B2 ScPd
functional: RPBE
unit cell volume: 37.52 Å³
number of atoms in the cell: 2

Hf2TiSi3O12 (space group P2)
functional: DFT-PBEsol
conventional cell volume: 281.3 Å³
number of formula units Z: 1
volume per atom: 15.63 Å³

Ba2ScPd3Sb4 (barium scandium palladium antimonide) (space group P-4m2)
functional: r2SCAN+rVV10
unit cell volume (10 atoms): 253.0 Å³
volume per atom: 25.30 Å³

AlSb (space group F-43m)
functional: DFT-PBEsol
unit-cell volume: 233.5 Å³
number of atoms in the cell: 8
volume per atom: 29.19 Å³

Y4S (yttrium sulfide) (space group R-3m)
functional: r2SCAN+SOC
cell volume (hexagonal axes): 442.5 Å³
number of formula units Z: 3
volume per atom: 29.50 Å³

LiMoO2(PO4) (space group P1)
functional: DFT-r2SCAN
unit cell volume (Z = 1): 120.1 Å³

TiTaGe2Si2 (space group F222)
functional: DFT-r2SCAN
unit cell volume: 361.8 Å³
number of atoms in the cell: 24
volume per atom: 15.07 Å³

Mo3Rh2Cu3 (space group P-4m2)
functional: r2SCAN+SOC
conventional cell volume (Z = 1): 109.8 Å³

VZn2Al (space group C2/m)
functional: r2SCAN+SOC
volume of the unit cell (Z = 2): 109.8 Å³

intermetallic Li2In (space group Cmcm)
functional: DFT-r2SCAN
cell volume V (Z = 4): 222.8 Å³

WC-type NbN (space group P-6m2)
functional: DFT-PBE
volume of the unit cell (Z = 1): 21.89 Å³

KY(SO4)2 (space group C2)
functional: DFT-r2SCAN
unit-cell volume: 338.2 Å³
number of atoms in the cell: 24
volume per atom: 14.09 Å³

intermetallic SmAuBi2 (space group P4/nmm)
functional: DFT-PBEsol
unit-cell volume: 205.6 Å³
number of atoms in the cell: 8

ordered Mg2SI1.5Br0.5 (space group Cm)
functional: r2SCAN+D3(BJ)
unit cell volume (20 atoms): 516.6 Å³
volume per atom: 25.83 Å³

TiTa2CN2 (space group P-3m1)
functional: r2SCAN+SOC
volume of the conventional unit cell (6 atoms): 62.68 Å³
volume per atom: 10.45 Å³

HfRh5 (space group Cmmm)
functional: DFT-r2SCAN
unit cell volume: 175.7 Å³
number of atoms in the cell: 12

L21 Au2MnAl
functional: DFT-r2SCAN
volume of the conventional unit cell: 257.9 Å³
number of atoms in the cell: 16

Pb3Nb2O8 (lead niobium oxide) (space group R-3m)
functional: DFT-PBEsol
volume of the conventional unit cell (hexagonal axes): 621.0 Å³
number of atoms in the cell: 39

C (space group Fd-3m)
functional: DFT-r2SCAN
volume of the conventional unit cell (8 atoms): 45.12 Å³
volume per atom: 5.640 Å³

ordered SnS0.125Te0.875 (space group Pmmm)
functional: DFT-PBEsol
volume of the conventional unit cell (16 atoms): 482.6 Å³
volume per atom: 30.16 Å³

Y2Zr2Se3S3 (space group Pm)
functional: DFT-PBEsol
unit-cell volume (10 atoms): 245.1 Å³

CuNi9O10 (copper nickel oxide) (space group P-1)
functional: r2SCAN+U
unit cell volume (20 atoms): 183.6 Å³

VHf2Se6 (vanadium hafnium selenide) (space group P-31m)
functional: rVV10
unit cell volume (9 atoms): 217.1 Å³
volume per atom: 24.12 Å³

Fr2RbBiH3F3 (space group Fmm2)
functional: DFT-PBEsol
conventional cell volume: 931.6 Å³
number of formula units Z: 4

K3Li2Th3P4 (potassium lithium thorium phosphide) (space group P-3m1)
functional: r2SCAN+rVV10
volume of the conventional unit cell: 357.5 Å³
number of formula units Z: 1

intermetallic TiNi2Al (space group P4/mmm)
functional: DFT-PBEsol
volume of the unit cell: 50.29 Å³
number of atoms in the cell: 4
volume per atom: 12.57 Å³

orthorhombic ZnSiN2 (space group Pna21)
functional: r2SCANh
cell volume V (16 atoms): 163.5 Å³

Lu2UO5 (lutetium uranium oxide) (space group Cm)
functional: DFT-r2SCAN
volume of the conventional unit cell: 225.6 Å³
number of formula units Z: 2
volume per atom: 14.10 Å³

CuF2 (copper fluoride) (space group P4_2/mnm)
functional: DFT-PBEsol
remark: doubtful: it relaxed to a cell whose proportions differ from the given one's by over 8%
volume of the conventional unit cell: 67.16 Å³
number of atoms in the cell: 6

Pb4CdTe5 (lead cadmium telluride) (space group C2/m)
functional: GFN1-xTB (tight binding)
volume of the conventional unit cell (Z = 2): 599.6 Å³
volume per atom: 29.98 Å³

PbHg2S3 (space group Cc)
functional: PBE0
remark: doubtful: it relaxed to a cell whose proportions differ from the given one's by over 8%
unit cell volume (24 atoms): 679.3 Å³

intermetallic SrCa6Cd (space group P4/mmm)
functional: DFT-PBEsol
conventional cell volume (Z = 1): 300.3 Å³
volume per atom: 37.53 Å³